r²SCAN run on intermetallic Nb₃Co₈Zn (R3m) finished: ΔE_hull = 53 meV atom⁻¹, E_coh = 4.93 eV per atom, DOS at the Fermi level = 1.13 per eV per atom, band-structure Sommerfeld coefficient γ_band = 31.9 mJ/(mol K²), ρ_calc = 8.89 g/cm^3
r²SCAN run on intermetallic Sc₆CoAl₃ (P2₁/m) finished: ΔE_hull = 51 meV atom⁻¹, E_coh = 4.32 eV per atom, DOS at the Fermi level = 0.65 per eV per atom, band-structure Sommerfeld coefficient γ_band = 15.4 mJ/(mol K²), ρ_calc = 3.45 g/cm^3
r2SCAN+rVV10 run on Cs3Y2US6 (C2/m) finished: ΔE_hull = 6 meV atom⁻¹, E_coh = 4.99 eV per atom, DOS at the Fermi level = 0.13 per eV per atom, band-structure Sommerfeld coefficient γ_band = 3.7 mJ/(mol K²), ρ_calc = 4.76 g/cm^3, formation energy per atom including spin-orbit coupling = -2.024 eV per atom
r²SCAN run on Ca2Pd6Ge (C2/m) finished: ΔE_hull = 34 meV atom⁻¹, E_coh = 4.29 eV per atom, DOS at the Fermi level = 0.25 per eV per atom, band-structure Sommerfeld coefficient γ_band = 5.31 mJ/(mol K²), ρ_calc = 8.11 g/cm^3
r2SCAN+rVV10 run on ThSbTe (P4/nmm) finished: ΔE_hull = 0.0 meV atom⁻¹, E_coh = 5.11 eV per atom, DOS at the Fermi level = 0.41 per eV per atom, band-structure Sommerfeld coefficient γ_band = 2.91 mJ/(mol K²), ρ_calc = 8.94 g/cm^3, formation energy per atom including spin-orbit coupling = -1.224 eV per atom
r²SCAN run on plutonium oxide Pu₇O₁₂ (R3̄) finished: ΔE_hull = 0.0 meV atom⁻¹, E_coh = 6.52 eV per atom, DOS at the Fermi level = 1.07 per eV per atom, band-structure Sommerfeld coefficient γ_band = 47.7 mJ/(mol K²), ρ_calc = 11.02 g/cm^3, formation energy per atom including spin-orbit coupling = -3.535 eV per atom
r²SCAN run on intermetallic Ca₄CuAl₃ (Pmm2) finished: ΔE_hull = 65 meV atom⁻¹, E_coh = 3.08 eV per atom, DOS at the Fermi level = 0.57 per eV per atom, band-structure Sommerfeld coefficient γ_band = 10.72 mJ/(mol K²), ρ_calc = 2.34 g/cm^3
r²SCAN run on strontium gold silicide SrAu₆Si₂ (P4/mmm) finished: ΔE_hull = 19 meV atom⁻¹, E_coh = 3.84 eV per atom, DOS at the Fermi level = 0.26 per eV per atom, band-structure Sommerfeld coefficient γ_band = 5.40 mJ/(mol K²), ρ_calc = 12.94 g/cm^3, formation energy per atom including spin-orbit coupling = -0.329 eV per atom
r²SCAN run on intermetallic Zr₂Rh₃Pd₃ (Pmmm) finished: ΔE_hull = 42 meV atom⁻¹, E_coh = 5.76 eV per atom, DOS at the Fermi level = 0.77 per eV per atom, band-structure Sommerfeld coefficient γ_band = 14.40 mJ/(mol K²), ρ_calc = 10.8 g/cm^3
r²SCAN run on strontium rhodium antimonide Sr₂Rh₃Sb₄ (Fmmm) finished: ΔE_hull = 122 meV atom⁻¹, E_coh = 4.04 eV per atom, DOS at the Fermi level = 0.42 per eV per atom, band-structure Sommerfeld coefficient γ_band = 8.82 mJ/(mol K²), ρ_calc = 7.43 g/cm^3, formation energy per atom including spin-orbit coupling = -0.691 eV per atom
r²SCAN run on calcium iridium germanide CaIr₄Ge₆ (I4̄2m) finished: ΔE_hull = 0.0 meV atom⁻¹, E_coh = 5.39 eV per atom, DOS at the Fermi level = 0.15 per eV per atom, band-structure Sommerfeld coefficient γ_band = 4.0 mJ/(mol K²), ρ_calc = 10.58 g/cm^3, formation energy per atom including spin-orbit coupling = -0.476 eV per atom
r²SCAN run on Hf4Se (I-42d) finished: ΔE_hull = 87 meV atom⁻¹, E_coh = 6.07 eV per atom, DOS at the Fermi level = 0.28 per eV per atom, band-structure Sommerfeld coefficient γ_band = 3.25 mJ/(mol K²), ρ_calc = 12.44 g/cm^3, formation energy per atom including spin-orbit coupling = -0.470 eV per atom
r²SCAN run on Ta₅Si₃N (P6₃/mcm) finished: ΔE_hull = 57 meV atom⁻¹, E_coh = 7.26 eV per atom, DOS at the Fermi level = 0.33 per eV per atom, band-structure Sommerfeld coefficient γ_band = 7.02 mJ/(mol K²), ρ_calc = 12.93 g/cm^3, formation energy per atom including spin-orbit coupling = -0.749 eV per atom
r²SCAN run on intermetallic Y₆NiIr (Pmc2₁) finished: ΔE_hull = 8 meV atom⁻¹, E_coh = 4.96 eV per atom, DOS at the Fermi level = 1.01 per eV per atom, band-structure Sommerfeld coefficient γ_band = 18.96 mJ/(mol K²), ρ_calc = 6.03 g/cm^3, formation energy per atom including spin-orbit coupling = -0.390 eV per atom
r²SCAN run on titanium nickel palladium antimonide Ti₃Ni₂Pd₂Sb₄ (Pm) finished: ΔE_hull = 134 meV atom⁻¹, E_coh = 4.30 eV per atom, DOS at the Fermi level = 0.24 per eV per atom, band-structure Sommerfeld coefficient γ_band = 6.2 mJ/(mol K²), ρ_calc = 7.89 g/cm^3, formation energy per atom including spin-orbit coupling = -0.505 eV per atom
r²SCAN run on Sc2CoSn2 (Ibam) finished: ΔE_hull = 90 meV atom⁻¹, E_coh = 4.33 eV per atom, DOS at the Fermi level = 0.48 per eV per atom, band-structure Sommerfeld coefficient γ_band = 5.60 mJ/(mol K²), ρ_calc = 6.05 g/cm^3, formation energy per atom including spin-orbit coupling = -0.474 eV per atom
r²SCAN run on Nb3VC2P2 (P3m1) finished: ΔE_hull = 51 meV atom⁻¹, E_coh = 6.59 eV per atom, DOS at the Fermi level = 0.36 per eV per atom, band-structure Sommerfeld coefficient γ_band = 6.80 mJ/(mol K²), ρ_calc = 6.63 g/cm^3
r²SCAN run on Fe3GaN (R-3m) finished: ΔE_hull = 175 meV atom⁻¹, E_coh = 4.41 eV per atom, DOS at the Fermi level = 0.19 per eV per atom, band-structure Sommerfeld coefficient γ_band = 2.20 mJ/(mol K²), ρ_calc = 7.49 g/cm^3
r²SCAN run on intermetallic Hf₂FeNi₉ (P4/mmm) finished: ΔE_hull = 40 meV atom⁻¹, E_coh = 5.28 eV per atom, DOS at the Fermi level = 0.31 per eV per atom, band-structure Sommerfeld coefficient γ_band = 8.8 mJ/(mol K²), ρ_calc = 10.82 g/cm^3, formation energy per atom including spin-orbit coupling = -0.341 eV per atom
r²SCAN run on intermetallic Pd₅PtAu₂ (Pbam) finished: ΔE_hull = 24 meV atom⁻¹, E_coh = 4.17 eV per atom, DOS at the Fermi level = 1.14 per eV per atom, band-structure Sommerfeld coefficient γ_band = 21.44 mJ/(mol K²), ρ_calc = 14.94 g/cm^3, formation energy per atom including spin-orbit coupling = -0.055 eV per atom
r²SCAN run on intermetallic Sc₃HfZr (C2/m) finished: ΔE_hull = 65 meV atom⁻¹, E_coh = 4.77 eV per atom, DOS at the Fermi level = 1.33 per eV per atom, band-structure Sommerfeld coefficient γ_band = 15.70 mJ/(mol K²), ρ_calc = 5.62 g/cm^3, formation energy per atom including spin-orbit coupling = 0.053 eV per atom
r²SCAN run on Y6Ag3Al (P21/m) finished: ΔE_hull = 54 meV atom⁻¹, E_coh = 3.93 eV per atom, DOS at the Fermi level = 0.72 per eV per atom, band-structure Sommerfeld coefficient γ_band = 16.9 mJ/(mol K²), ρ_calc = 5.64 g/cm^3
r²SCAN run on cobalt iron nitride Co₃FeN₄ (I4̄2m) finished: ΔE_hull = 129 meV atom⁻¹, E_coh = 4.68 eV per atom, DOS at the Fermi level = 0.48 per eV per atom, band-structure Sommerfeld coefficient γ_band = 9.04 mJ/(mol K²), ρ_calc = 6.29 g/cm^3
r²SCAN run on thulium ytterbium sulfide Tm₂YbS₄ (Pnma) finished: ΔE_hull = 0.0 meV atom⁻¹, DOS at the Fermi level = 0.34 per eV per atom, band-structure Sommerfeld coefficient γ_band = 5.53 mJ/(mol K²), ρ_calc = 6.77 g/cm^3, total magnetization excluding the 4f moments of thulium = 0.06 μB per formula unit, formation energy per atom including spin-orbit coupling = -2.421 eV per atom
r²SCAN run on intermetallic ScGa₂ (Imma) finished: ΔE_hull = 0.0 meV atom⁻¹, E_coh = 3.86 eV per atom, DOS at the Fermi level = 0.51 per eV per atom, band-structure Sommerfeld coefficient γ_band = 3.63 mJ/(mol K²), ρ_calc = 5.77 g/cm^3
r²SCAN run on intermetallic MnRh₂Zn (Fm3̄m) finished: ΔE_hull = 0.0 meV atom⁻¹, E_coh = 4.36 eV per atom, DOS at the Fermi level = 0.60 per eV per atom, band-structure Sommerfeld coefficient γ_band = 5.64 mJ/(mol K²), ρ_calc = 10.01 g/cm^3
r²SCAN run on intermetallic Sc₁₂Cu₆Sn (Im3̄) finished: ΔE_hull = 44 meV atom⁻¹, E_coh = 4.19 eV per atom, DOS at the Fermi level = 0.88 per eV per atom, band-structure Sommerfeld coefficient γ_band = 39.3 mJ/(mol K²), ρ_calc = 4.50 g/cm^3, formation energy per atom including spin-orbit coupling = -0.250 eV per atom
r²SCAN run on ScPdAg2 (Pmmn) finished: ΔE_hull = 6 meV atom⁻¹, E_coh = 3.93 eV per atom, DOS at the Fermi level = 0.42 per eV per atom, band-structure Sommerfeld coefficient γ_band = 3.96 mJ/(mol K²), ρ_calc = 8.85 g/cm^3
r²SCAN run on palladium tin sulfide Pd₈Sn₂S (Immm) finished: ΔE_hull = 59 meV atom⁻¹, E_coh = 4.24 eV per atom, DOS at the Fermi level = 0.31 per eV per atom, band-structure Sommerfeld coefficient γ_band = 8.0 mJ/(mol K²), ρ_calc = 10.53 g/cm^3, formation energy per atom including spin-orbit coupling = -0.391 eV per atom
r²SCAN run on intermetallic V₆AuAl₅ (Immm) finished: ΔE_hull = 0.0 meV atom⁻¹, E_coh = 4.48 eV per atom, DOS at the Fermi level = 0.26 per eV per atom, band-structure Sommerfeld coefficient γ_band = 7.3 mJ/(mol K²), ρ_calc = 5.98 g/cm^3, formation energy per atom including spin-orbit coupling = -0.374 eV per atom
r²SCAN run on intermetallic Hf₂ZrIr₉ (P4/mmm) finished: ΔE_hull = 1 meV atom⁻¹, E_coh = 7.71 eV per atom, DOS at the Fermi level = 0.67 per eV per atom, band-structure Sommerfeld coefficient γ_band = 18.8 mJ/(mol K²), ρ_calc = 19.62 g/cm^3, formation energy per atom including spin-orbit coupling = -0.825 eV per atom
r²SCAN run on intermetallic ScZrTiAl (P4/nmm) finished: ΔE_hull = 72 meV atom⁻¹, E_coh = 4.73 eV per atom, DOS at the Fermi level = 0.74 per eV per atom, band-structure Sommerfeld coefficient γ_band = 6.92 mJ/(mol K²), ρ_calc = 4.45 g/cm^3